DFT results

1. intermetallic LaEuPd6Au4 (No. 71): PBEsol mean density of states in a window of roughly ±0.4 eV centred on E_F 1.163 states/eV per atom, spin polarization near the Fermi level 58.78 %, Hill shear modulus 55.96 GPa, Young's modulus E in the Hill approximation 147.9 GPa, maximum atom-resolved spin moment 6.691 Bohr magnetons, ν_H 0.322